According to PBEsol, quasi-harmonic to first order, at constant pressure, SrAs2O6 in P-31m, #162 has a heat capacity at constant pressure at 300 K by PBEsol of 162.0 J/(mol K). According to PBEsol, quasi-harmonic to first order, at constant pressure, ScSiB in I41md has a heat capacity at constant pressure at 300 K by PBEsol of 57.0 J/(mol K). According to PBEsol, quasi-harmonic to first order, at constant pressure, with the electrons' part, if any, CaZn2Si2 in I4/mmm, #139 has a heat capacity at constant pressure at 300 K by PBEsol of 118.0 J/(mol K). At the PBEsol, quasi-harmonic to first order, at constant pressure, with the electrons' part, if any level, Sc4Ru7Ge6 in Im-3m, #229 shows a heat capacity at constant pressure at 300 K by PBEsol of 413 J/(mol K). According to PBEsol, quasi-harmonic to first order, at constant pressure, with the electrons' part, if any, Cu2Al2Si3P7 in C2, #5 has a heat capacity at constant pressure at 300 K by PBEsol of 294 J/(mol K). At the PBEsol, quasi-harmonic to first order, at constant pressure, with the electrons' part, if any level, Zr5AlSb3 in P63/mcm, #193 shows a heat capacity at constant pressure at 300 K by PBEsol of 216.9 J/(mol K). At the PBEsol, quasi-harmonic to first order, at constant pressure, with the electrons' part, if any level, Ga2Al5Ge3Sb6 in Imm2 shows a heat capacity at constant pressure at 300 K by PBEsol of 374 J/(mol K). At the PBEsol, quasi-harmonic to first order, at constant pressure level, Li2PrBr3 in R3m shows a heat capacity at constant pressure at 300 K by PBEsol of 151.8 J/(mol K). According to PBEsol, quasi-harmonic to first order, at constant pressure, with the electrons' part, if any, Ta4W3 in I4/mmm, #139 has a heat capacity at constant pressure at 300 K by PBEsol of 172.9 J/(mol K). At the PBEsol, quasi-harmonic to first order, at constant pressure, with the electrons' part, if any level, Zr3AlC2 MAX phase in P63/mmc shows a heat capacity at constant pressure at 300 K by PBEsol of 123.0 J/(mol K). According to PBEsol, quasi-harmonic to first order, at constant pressure, with the electrons' part, if any, DyTl2In in P4/mmm, #123 has a heat capacity at constant pressure at 300 K by PBEsol of 103.6 J/(mol K). According to PBEsol, quasi-harmonic to first order, at constant pressure, with the electrons' part, if any, LiFe3NiP12 in R-3 has a heat capacity at constant pressure at 300 K by PBEsol of 362 J/(mol K). According to PBEsol, quasi-harmonic to first order, at constant pressure, with the electrons' part, if any, CsLiCl2 in P4/nmm, #129 has a heat capacity at constant pressure at 300 K by PBEsol of 102.4 J/(mol K). According to PBEsol, quasi-harmonic to first order, at constant pressure, with the electrons' part, if any, USbS in P4/nmm, #129 has a heat capacity at constant pressure at 300 K by PBEsol of 76.2 J/(mol K). At the PBEsol, quasi-harmonic to first order, at constant pressure, with the electrons' part, if any level, C14 ZrAl2 in P63/mmc shows a heat capacity at constant pressure at 300 K by PBEsol of 68.4 J/(mol K). According to PBEsol, quasi-harmonic to first order, at constant pressure, with the electrons' part, if any, antiperovskite Nd3InN in Pm-3m has a heat capacity at constant pressure at 300 K by PBEsol of 119.5 J/(mol K). According to PBEsol, quasi-harmonic to first order, at constant pressure, with the electrons' part, if any, Mg2Zn3Si4As9 in C2 has a heat capacity at constant pressure at 300 K by PBEsol of 412 J/(mol K). According to PBEsol, quasi-harmonic to first order, at constant pressure, Th2Ge in I4/mcm, #140 has a heat capacity at constant pressure at 300 K by PBEsol of 75.0 J/(mol K). According to PBEsol, quasi-harmonic to first order, at constant pressure, with the electrons' part, if any, CaAgSn in Pnma, #62 has a heat capacity at constant pressure at 300 K by PBEsol of 75.3 J/(mol K). According to PBEsol, quasi-harmonic to first order, at constant pressure, with the electrons' part, if any, Ir3Ge7-type Mo3Sb7 has a heat capacity at constant pressure at 300 K by PBEsol of 248 J/(mol K). At the PBEsol, quasi-harmonic to first order, at constant pressure, with the electrons' part, if any level, CaPdHg2In2 in Pmma, #51 shows a heat capacity at constant pressure at 300 K by PBEsol of 154.8 J/(mol K). At the PBEsol, quasi-harmonic to first order, at constant pressure, with the electrons' part, if any level, DyMgCu4 in F-43m shows a heat capacity at constant pressure at 300 K by PBEsol of 147.6 J/(mol K). According to PBEsol, quasi-harmonic to first order, at constant pressure, HfTi2N in Cmmm, #65 has a heat capacity at constant pressure at 300 K by PBEsol of 84.0 J/(mol K). At the PBEsol, quasi-harmonic to first order, at constant pressure, with the electrons' part, if any level, YRuB2 in Pnma, #62 shows a heat capacity at constant pressure at 300 K by PBEsol of 79.2 J/(mol K).